First-principles data

Task: estimate the r²SCAN result for AgNi₅Se in P4/mmm, tetragonal (lattice parameters set to Pd₅AgSe values).
Answer: mean density of states in a window of roughly ±0.2 eV centred on E_F 1.566 states/eV per atom

Q: What does r²SCAN give for the Y₃GeTe₂ (10-10) surface in P-3m1, trigonal (11.0 Å thin film)?
A: The mean density of states in a window of roughly ±0.2 eV centred on E_F is 0.426 states/eV per atom.

Task: estimate the TPSS result for InCuTe₂ in R3m, rhombohedral.
Answer: mean density of states in a window of roughly ±0.2 eV centred on E_F 0.124 states/eV per atom

Q: What does r²SCAN give for the ZnTi₈Sb₂ (001) surface in C2/m, monoclinic (6.4 Å thin film)?
A: The mean density of states in a window of roughly ±0.2 eV centred on E_F is 1.689 states/eV per atom.

Q: What does HSE give for the (110) surface of Ca5Ag in P4/mmm (10.7 Å film) (remark: doubtful)?
A: The mean density of states in a window of roughly ±0.2 eV centred on E_F is 0.945 states/eV per atom.

Task: estimate the r²SCAN result for Cu2Ga2S3Se in R3m.
Answer: mean density of states in a window of roughly ±0.2 eV centred on E_F 0.540 states/eV per atom

Task: estimate the WC result for SnGe5 in P3m1.
Answer: mean density of states in a window of roughly ±0.2 eV centred on E_F 0.058 states/eV per atom

Q: What does HSEsol give for C15 Rh₂Pu?
A: The mean density of states in a window of roughly ±0.2 eV centred on E_F is 1.048 states/eV per atom, the spin polarisation of the electronic states near the Fermi level is 69.87 % and the maximum spin magnetic moment on a single atom is 4.904 μ_B.

Q: What does r²SCAN give for Zn₅Zr in Cmmm, orthorhombic?
A: The mean density of states in a window of roughly ±0.2 eV centred on E_F is 0.341 states/eV per atom.

Task: estimate the HSE result for ZnIr₃ in I4/mmm, tetragonal.
Answer: mean density of states in a window of roughly ±0.2 eV centred on E_F 0.427 states/eV per atom and mean Fermi speed 5.765 10⁵ m/s

Task: estimate the WC result for ErPdAs in F-43m (on the lattice of ErPdSb).
Answer: mean density of states in a window of roughly ±0.2 eV centred on E_F 6.138 states/eV per atom, mean Fermi speed 0.343 10⁵ m/s, spin polarisation of the electronic states near the Fermi level -94.52 % and maximum spin magnetic moment on a single atom 2.570 μ_B

Task: estimate the mBEEF result for RuW in Pm-3m, cubic.
Answer: mean density of states in a window of roughly ±0.2 eV centred on E_F 1.237 states/eV per atom, mean Fermi speed 4.735 10⁵ m/s, spin polarisation of the electronic states near the Fermi level 25.86 % and maximum spin magnetic moment on a single atom 0.653 μ_B

Q: What does GGA-PBEsol give for CeSF in P6₃/mmc, hexagonal (remark: doubtful)?
A: The mean density of states in a window of roughly ±0.2 eV centred on E_F is 2.878 states/eV per atom.

Task: estimate the r²SCAN result for Rh₃Fe in P6₃/mmc, hexagonal (remark: not the ground state).
Answer: mean density of states in a window of roughly ±0.2 eV centred on E_F 1.039 states/eV per atom, spin polarisation of the electronic states near the Fermi level -7.16 % and maximum spin magnetic moment on a single atom 3.412 μ_B

Task: estimate the BEEF-vdW result for the CeSi₂ (110) surface in I4₁/amd, tetragonal (7.1 Å thin film) (remark: doubtful: the average over energy may be far from the value at the Fermi level itself, and can even change the other way).
Answer: mean density of states in a window of roughly ±0.2 eV centred on E_F 2.357 states/eV per atom

Task: estimate the LDA result for Al₃CuNiIr in P4mm, tetragonal.
Answer: mean density of states in a window of roughly ±0.2 eV centred on E_F 0.217 states/eV per atom

Q: What does GGA-PBEsol give for the Cu₂RhMg₃ (10-10) surface in P-3m1, trigonal (3.8 Å thin film)?
A: The mean density of states in a window of roughly ±0.2 eV centred on E_F is 0.525 states/eV per atom.

Q: What does MS-PBEl give for CuNi₅ in P-6m2, hexagonal?
A: The mean density of states in a window of roughly ±0.2 eV centred on E_F is 0.947 states/eV per atom, the spin polarisation of the electronic states near the Fermi level is -66.94 % and the maximum spin magnetic moment on a single atom is 0.803 μ_B.

Task: estimate the HSE result for Ga₂In₂BAs₅ in R3m, rhombohedral (biaxially strained by -4.5% in the (0001) plane).
Answer: mean density of states in a window of roughly ±0.2 eV centred on E_F 0.022 states/eV per atom

Task: estimate the SCAN result for Sn₂IrRhBa in I-4m2, tetragonal (biaxially strained by +1.2% in the (100) plane).
Answer: mean density of states in a window of roughly ±0.2 eV centred on E_F 0.348 states/eV per atom

Task: estimate the r²SCAN+D3(BJ) result for Sr4CaCu in P4/mmm (remark: doubtful).
Answer: mean density of states in a window of roughly ±0.2 eV centred on E_F 1.045 states/eV per atom

Task: estimate the LDA result for Sb₅Te₂ in I4/mmm, tetragonal.
Answer: mean density of states in a window of roughly ±0.2 eV centred on E_F 0.623 states/eV per atom

Task: estimate the GGA-PBEsol result for NbSi in Pnma, orthorhombic.
Answer: mean density of states in a window of roughly ±0.2 eV centred on E_F 0.556 states/eV per atom, G_H 100.9 GPa, Young's modulus (Voigt–Reuss–Hill average) 258.9 GPa, Hill-averaged Poisson ratio 0.283, polycrystalline longitudinal sound velocity 7.091 km s⁻¹ and v_t (polycrystal) 3.899 km s⁻¹

Task: estimate the r²SCAN result for In₄TaHf in P4/mmm, tetragonal (biaxially strained by +2% in the (001) plane).
Answer: mean density of states in a window of roughly ±0.2 eV centred on E_F 0.507 states/eV per atom, E_strain 9.255 meV per atom and direction-averaged in-plane stress σ_ip (positive for tension) 3.149 GPa

Task: estimate the optB88-vdW result for AlWTa₂ in P4/mmm, tetragonal.
Answer: mean density of states in a window of roughly ±0.2 eV centred on E_F 0.567 states/eV per atom and mean Fermi speed 3.663 10⁵ m/s

Q: What does rVV10 give for Pt₅Ta in C2/m, monoclinic?
A: The mean density of states in a window of roughly ±0.2 eV centred on E_F is 0.723 states/eV per atom.

Task: estimate the rev-vdW-DF2 result for rutile-type IrO₂ (biaxially strained by -1.2% in the (110) plane).
Answer: mean density of states in a window of roughly ±0.2 eV centred on E_F 0.471 states/eV per atom

Task: estimate the GGA-PBEsol result for AlNi₂Pt in I-4m2, tetragonal.
Answer: mean density of states in a window of roughly ±0.2 eV centred on E_F 1.204 states/eV per atom, mean Fermi speed 2.144 10⁵ m/s, spin polarisation of the electronic states near the Fermi level -23.75 % and maximum spin magnetic moment on a single atom 0.167 μ_B

Task: estimate the LDA+U result for AlZnMgSr in F-43m, cubic (at 1.5 GPa).
Answer: mean density of states in a window of roughly ±0.2 eV centred on E_F 0.328 states/eV per atom and mean Fermi speed 8.614 10⁵ m/s

Task: estimate the GGA-PBEsol result for Sc₆Mg₂O in Fm-3m, cubic (biaxially strained by -2.4% in the (001) plane).
Answer: mean density of states in a window of roughly ±0.2 eV centred on E_F 1.120 states/eV per atom, E_strain 9.138 meV per atom and direction-averaged in-plane stress σ_ip (positive for tension) -2.933 GPa

Task: estimate the r²SCAN result for AlMoO₂ in R-3m, rhombohedral.
Answer: mean density of states in a window of roughly ±0.2 eV centred on E_F 0.259 states/eV per atom and mean Fermi speed 6.671 10⁵ m/s

Q: What does r²SCAN+rVV10 give for Ga₂Ni₂Sr in Fddd, orthorhombic?
A: The mean density of states in a window of roughly ±0.2 eV centred on E_F is 0.564 states/eV per atom.